orthorhombic KLi9Ba17Sc9Si18 in Pmm2 | r2SCAN+rVV10 | theoretical density 3.70 g cm⁻³ | energy relative to the most stable decomposition products 22 meV per atom | energy of cohesion 3.82 eV atom⁻¹ | total DOS at the Fermi energy 0.31 per eV per atom
hexagonal Hf2B2Bi in P-6m2 | r2SCAN meta-GGA | theoretical density 12.86 g cm⁻³ | energy relative to the most stable decomposition products 164 meV per atom | energy of cohesion 6.06 eV atom⁻¹ | total DOS at the Fermi energy 0.35 per eV per atom
monoclinic Sr2FePdO6 in P2_1/c | r2SCAN+U | theoretical density 5.98 g cm⁻³ | energy relative to the most stable decomposition products 39 meV per atom | total DOS at the Fermi energy 0.80 per eV per atom
Sb40Se34As26 glass | r2SCAN+rVV10 (remark: a learned potential made the glass) | mass per unit volume 5.45 g cm⁻³
rhombohedral ThMo6Se8 in R-3 | r2SCAN+rVV10 | theoretical density 7.78 g cm⁻³ | energy relative to the most stable decomposition products -1 meV per atom | energy of cohesion 5.13 eV atom⁻¹
HfO2-Al2O3-TiO2-Y2O3 glass (molar ratio 40.8:19.7:27.6:11.8) | r2SCAN+rVV10 (remark: a learned potential made the glass) | mass per unit volume 5.97 g cm⁻³
cubic TiCo4Au in F-43m | r2SCAN meta-GGA | theoretical density 10.5 g cm⁻³
tetragonal CsKOsO4 in I-4 | GGA-PBEsol | theoretical density 4.016 g cm⁻³ | mean nearest-neighbor separation 2.089 Å | lattice parameter along the a axis 6.532 Å | unit cell dimension c 8.261 Å | mean bond length between the K site and its 4 nearest neighbours 2.649 Å
monoclinic SiO2 in C2/m | r2SCAN meta-GGA | theoretical density 1.68 g cm⁻³ | energy relative to the most stable decomposition products 20 meV per atom | energy of cohesion 6.45 eV atom⁻¹; vs observed: SiO2 (hexagonal): density = 2650 kg/m³, or 2.65 g/cm³ (298 K); SiO2 (phase not stated): cohesive energy = 433 kcal/mol
amorphous Ga37Mg29In28Sn6 oxide | r2SCAN+rVV10 (remark: a learned potential made the glass) | density (d) 5.382 g cm⁻³ | Young's modulus 116.734 GPa | average number of nearest neighbors per cation 5.048 | mean nearest-neighbour bond distance 2.027 Å | ΔE_form -2.140 eV atom⁻¹
Ge32Se28Te28As12 glass | r2SCAN+rVV10 (remark: a learned potential made the glass) | density (d) 4.870 g cm⁻³ | Young's modulus 20.3 GPa | average CN 2.75 | mean nearest-neighbour bond distance 2.521 Å | ΔE_form -0.0423 eV atom⁻¹
PuPd8 in I4/mmm | r2SCAN meta-GGA | theoretical density 12.63 g cm⁻³ | energy relative to the most stable decomposition products -30 meV per atom | energy of cohesion 4.38 eV atom⁻¹ | total DOS at the Fermi energy 0.64 per eV per atom
tetragonal Sr5Si2P in I4/mcm | r2SCAN meta-GGA | theoretical density 3.53 g cm⁻³ | energy relative to the most stable decomposition products 31 meV per atom | energy of cohesion 3.40 eV atom⁻¹ | total DOS at the Fermi energy 0.03 per eV per atom
orthorhombic BeGa2O4 in Pnma | r2SCAN+rVV10 | theoretical density 5.63 g cm⁻³ | energy relative to the most stable decomposition products 1 meV per atom | energy of cohesion 5.45 eV atom⁻¹
rhombohedral GaBiO in R-3m | r2SCAN meta-GGA | theoretical density 8.895 g cm⁻³ | mean nearest-neighbor separation 2.411 Å | lattice parameter along the a axis 3.366 Å | unit cell dimension c 33.64 Å | mean bond length between the Ga site and its 4 nearest neighbours 2.045 Å
hexagonal Hf5AlC2 in P-6m2 | r2SCAN meta-GGA | theoretical density 11.39 g cm⁻³ | mean nearest-neighbor separation 2.472 Å | lattice parameter along the a axis 3.253 Å | unit cell dimension c 15.01 Å | d_avg (Hf site to first-shell neighbours) 2.749 Å